Calculated properties

With DFT-r2SCAN, we obtain for SrCoN3 in C2/m (at 300 K) a cubic forces at classical thermal displacements percent of harmonic of 18.
With r2SCAN+rVV10, we obtain for VTeSe in C2/m, #12 an elastic constant (C11) of 31.1 GPa, an elastic constant (C12) of 31.1 GPa, an elastic constant (C13) of 20.3 GPa, an elastic constant (C22) of 65.5 GPa, an elastic constant (C23) of 34.2 GPa and an elastic constant (C33) of 92.5 GPa.